Simulation summary

Compound & Space group & Theory & Remark & Result \\
\hline
SnInPd4Mn2 & #166 & r2SCAN meta-GGA & - & largest atomic moment 4.21 μB; magnetisation 0.79 T; size of the spin polarisation at Fermi level 7 %; lead of parallel spins over the best other order 14 meV per magnetic atom \\
VCa2O4 & #227 & r2SCAN meta-GGA & the magnetic order is undecided & largest atomic moment 0.74 μB; magnetisation 0.00 T; lead of parallel spins over the best other order 0.0 meV per magnetic atom \\
NiAgCs2F6 & #63 & r2SCAN+U & - & largest atomic moment 1.66 μB; magnetisation 0.00 T; lead of parallel spins over the best other order -100 meV per magnetic atom \\